Simulation summary

Q: What does r2SCAN give for Rb2Pt(CN)4 in Imma, no. 74?
A: The E_coh with spin-orbit coupling is 5.38 eV/atom.

Q: What does r2SCAN give for K3PtF7 in P4/mbm, no. 127?
A: The E_coh with spin-orbit coupling is 3.73 eV/atom.

Task: estimate the r2SCAN result for Zr2PtAl3 in R-3m, no. 166.
Answer: E_coh with spin-orbit coupling 5.40 eV/atom